- Sr4Al6O12S (I-43m): r2SCAN (remark: signs depend on the cell's orientation) second-order non-linear optical coefficient d14 -0.74 pm/V
- LiSbS₂ (R3̄): r2SCAN static dielectric constant ε_0 21.7